Simulation summary

Within MACE-MPA-0 (machine-learned potential), Mo₃TiSi₂C₆ in P3m1 is found to have a cell volume (Z = 1) of 144.2 Å³.

Within r2SCAN+rVV10, Na₅AsS₄Cl₂ in Amm2 is found to have a cell volume (Z = 2) of 579.1 Å³.

SiGeS₄ in I4₁/a was studied in r2SCAN+D3(BJ), where its cell volume equals 515.9 Å³ and its number of formula units Z equals 4.

Within DFT (PBE), Al8As3PBi4 in R3m is found to have a cell volume (hexagonal axes) of 1329 Å³ and a number of formula units Z of 3.

Hf₃Ca₂O₈ in C2/m was studied in r2SCAN meta-GGA, where its cell volume (Z = 2) equals 366.0 Å³.

MnFeIn2 in P4/mmm was studied in HSE06 hybrid DFT (remark: doubtful: it relaxed to a cell whose proportions differ from the given one's by over 8%), where its cell volume equals 74.39 Å³ and its number of formula units Z equals 1.

Within MACE-MPA-0 (machine-learned potential), Lu₄CO₃ in Cmmm is found to have a cell volume (Z = 2) of 214.1 Å³.

CaSnO2S in P4mm was studied in r2SCAN meta-GGA, where its cell volume (5 atoms) equals 85.84 Å³.

Within vdW-DF2, BiAlO₄ in P3₁21 is found to have a cell volume (Z = 3) of 300.4 Å³.

ZrSSe in P3m1 was studied in PET-MAD-S 1.6+D3(BJ) (machine-learned potential), where its cell volume (Z = 1) equals 72.23 Å³.

Zr₂Hf₃C₂N₃ in Cm was studied in PET-OMAD-S (machine-learned potential), where its cell volume equals 237.9 Å³ and its number of atoms in the cell equals 20.

alpha-ThSi2-type LaSi2 in I41/amd was studied in r2SCAN+D4, where its cell volume equals 259.3 Å³ and its number of atoms in the cell equals 12.